DFT results

We ran PBEsol+D3(BJ) on BiPbCsCl6 in P312, no. 149 and found that its mean electronic relative permittivity is 3.058, its long-wavelength refractive index (mean over directions) is 1.749 and its birefringence (extraordinary less ordinary index) is -0.187.
When InGa2Al3N6 in P3m1 (-1.5% biaxial strain in the (0001) plane) is calculated with GGA-PBEsol (remark: doubtful), the mean electronic relative permittivity is 5.578 and the long-wavelength refractive index (mean over directions) is 2.362.
When Ag2LiCl3 in Cmcm, no. 63 is calculated with GGA-PBEsol (remark: doubtful: it relaxed to a cell whose proportions differ from the given one's by over 8%), the mean electronic relative permittivity is 4.610, the onset of strong absorption (10 per μm) is 3.470 eV, the reflectance at 589 nm is 15.73 %, the refractive index at 589 nm is 2.314, the extinction coefficient at 589 nm is 0.000 and the refractive index at 193 nm is 1.982.
When Zn2MgBeS4 in P-42m, no. 111 is calculated with r²SCAN, the mean electronic relative permittivity is 4.879, the long-wavelength refractive index (mean over directions) is 2.209 and the birefringence (extraordinary less ordinary index) is 0.000.
When ScSb2Se4Br in C2/m, no. 12 is calculated with GGA-PBEsol (remark: doubtful), the mean electronic relative permittivity is 11.98 and the long-wavelength refractive index (mean over directions) is 3.461.
We ran r²SCAN on BaB2SnO6 in R-3 and found that its mean electronic relative permittivity is 3.044, its long-wavelength refractive index (mean over directions) is 1.745 and its birefringence (extraordinary less ordinary index) is -0.102.
When Sr2AlNbO6 in Fm-3m (+1% biaxial strain in the (110) plane) is calculated with GGA-PBEsol, the mean electronic relative permittivity is 4.640 and the long-wavelength refractive index (mean over directions) is 2.154.
When IrAgS2 in P-3m1, no. 164 (in the unit cell of NaIrS2) is calculated with GAM (remark: doubtful), the mean electronic relative permittivity is 14.59 and the long-wavelength refractive index (mean over directions) is 3.820.
We ran r2SCAN+D3(BJ) on Na3K3H4F2 in Cm, no. 8 and found that its mean electronic relative permittivity is 2.428 and its long-wavelength refractive index (mean over directions) is 1.558.
We ran r²SCAN on Ca5As8 in C2/m, no. 12 (remark: doubtful) and found that its mean electronic relative permittivity is 10.59 and its long-wavelength refractive index (mean over directions) is 3.255.
When GaAl2BAs4 in Pm is calculated with r²SCAN (remark: doubtful), the mean electronic relative permittivity is 9.874 and the long-wavelength refractive index (mean over directions) is 3.142.
We ran GGA-PBEsol on Pd2P4S11O in P2 (remark: doubtful) and found that its mean electronic relative permittivity is 8.055 and its long-wavelength refractive index (mean over directions) is 2.838.
When PbMg2SiAs4 in I-4, no. 82 is calculated with GGA-PBEsol (remark: doubtful), the mean electronic relative permittivity is 13.93 and the long-wavelength refractive index (mean over directions) is 3.732.
We ran GGA-PBEsol on AlGaMgSe2Te2 in P1, no. 1 and found that its mean electronic relative permittivity is 7.420 and its long-wavelength refractive index (mean over directions) is 2.724.
We ran DFT-LDA on magnesium cyanamide in R-3m, no. 166 (+1.5% [11-20]/[1-100] shear strain) and found that its mean electronic relative permittivity is 3.363 and its long-wavelength refractive index (mean over directions) is 1.834.
We ran GGA-PBEsol on ordered Mg0.5Hg0.5S in Pmc21, no. 26 (remark: doubtful) and found that its mean electronic relative permittivity is 6.211, its mean lattice thermal conductivity at 300 K is 2.096 W/(m K), its mean lattice thermal conductivity at 300 K with a single isotope of each element is 2.119 W/(m K) and its long-wavelength refractive index (mean over directions) is 2.492.
Measurements on BaTiO3 (P4mm) find an electronic permittivity of 5.8 (from n squared), a refractive index of 2.365 (at 546 nm) and a size of the birefringence of 0.097 (single crystal, at 450 nm). When tetragonal barium titanate is calculated with PBEsol+U, the mean electronic relative permittivity is 5.737, the long-wavelength refractive index (mean over directions) is 2.395 and the birefringence (extraordinary less ordinary index) is -0.124.
We ran GGA-PBEsol on PbMg2SiP4 in I-4, no. 82 (remark: doubtful) and found that its mean electronic relative permittivity is 11.03 and its long-wavelength refractive index (mean over directions) is 3.321.
We ran r2SCAN+D3(BJ)-ATM on MgCaSrSe3 in C2/c, no. 15 and found that its mean electronic relative permittivity is 5.270 and its long-wavelength refractive index (mean over directions) is 2.296.
When BeMgGe2As4 in I-4, no. 82 (in the unit cell of MgBeGe2P4) is calculated with GGA-PBEsol (remark: doubtful), the mean electronic relative permittivity is 12.32 and the long-wavelength refractive index (mean over directions) is 3.510.
We ran GGA-PBEsol on Al7P4As3 in R3 and found that its mean electronic relative permittivity is 8.845 and its long-wavelength refractive index (mean over directions) is 2.974.